Calculated properties

| crystal | symmetry | theory | remark | result |
|---|---|---|---|---|
| ordered CdS$_{0.5}$Te$_{0.25}$Se$_{0.25}$ | P4mm | rVV10 | - | unit cell volume (8 atoms) 203.1 Å³ |
| BaSeAsPO$_8$ | Cm | HSE06 | - | unit cell volume 350.5 Å³; number of atoms in the cell 24 |
| Ca2VRuO6 | P21/c | PBE+U | - | conventional cell volume 228.2 Å³; number of formula units Z 2; volume per atom 11.41 Å³ |
| Cs$_2$NaMnClF$_5$ | I4mm | PBEsol | - | volume of the conventional unit cell (20 atoms) 384.9 Å³; volume per atom 19.24 Å³ |
| Tl$_6$MnNbS$_8$ | P$\bar{4}$3m | r2SCAN+rVV10 | - | cell volume (Z = 1) 431.5 Å³ |
| L12 CuAu$_3$ | - | r2SCAN | - | volume of the unit cell 64.48 Å³; number of atoms in the cell 4 |
| VWGeSi3 | Amm2 | PET-OMAD-S (machine-learned potential) | - | volume of the unit cell (12 atoms) 160.5 Å³ |
| PbHg$_2$ZnSe$_4$ | Pm | PBEsol | - | unit cell volume 232.5 Å³; number of atoms in the cell 8 |
| Rb$_2$CO$_3$ | P6$_3$/mcm | PBEsol | - | unit cell volume (Z = 2) 203.4 Å³; volume per atom 16.95 Å³ |
| BaVO3 | P21/m | BEEF-vdW | - | cell volume V (10 atoms) 176.9 Å³ |
| Mn$_2$Pd$_5$Au$_5$ | C2/m | r2SCAN | - | unit cell volume 383.3 Å³; number of atoms in the cell 24 |
| TiAgSn | F$\bar{4}$3m | rev-vdW-DF2 | not the ground state | volume of the unit cell 253.3 Å³; number of atoms in the cell 12 |
| Y$_3$MgC$_4$ | Immm | r2SCAN | - | conventional cell volume 236.0 Å³; number of formula units Z 2 |
| ordered Al$_{0.5}$Ga$_{0.5}$P | P$\bar{4}$m2 | revPBE | - | unit cell volume (4 atoms) 85.82 Å³ |
| MgGe2Zn4O7 | R3m | r2SCAN | - | cell volume V (hexagonal axes) 544.7 Å³; number of atoms in the cell 42 |
| fcc Ir | Fm-3m | RPBE | - | unit cell volume (4 atoms) 58.69 Å³; volume per atom 14.67 Å³ |